SevenNet-l3i5 (machine-learned potential) gives HfAgSi2 (P4/nmm) a volume of 17.1 Å³/atom.
r2SCAN with HSE06 band edges predicts that an O self-interstitial in SrSiO$_{3}$ (Pm$\bar{3}$m, #221) (in the growth limit that most favours this defect) has a formation energy with Fermi level at valence band top (charge +2) of 4.77 eV, a formation energy with Fermi level at valence band top (charge 0) of 4.20 eV, a formation energy with Fermi level at valence band top (charge -1) of 9.12 eV and a formation energy with Fermi level at valence band top (charge -2) of 13.04 eV.
r2SCAN predicts that the (111) surface plane of L21 Co$_{2}$MnSn (half a layer of Co termination above Sn and, on the other side, half a layer of Co termination above Mn) has a mean surface energy of 1.97 J/m² and a mean tensile surface stress averaged over directions of 0.7 N/m.
HSE06 gives an Al dopant on a C site (site 1 of 2) in SrZnC$_{2}$N$_{4}$ (P2$_{1}$/m, #11) (substituted fraction x = 1/8) (remark: doubtful: a missing or small moment may come from starting with too little spin, or none) a calculated widest gap near the Fermi level of 3.424 eV and a calculated gap between filled and empty levels of 0.000 eV.